Computed values

With PBE+D3, we obtain for Bi2Sb2SeSTe4 (space group Cm) a ΔH_mix relative to BiSbSeTe₂ (Cm) and BiSbSTe₂ (Cm) of 1.499 meV atom⁻¹.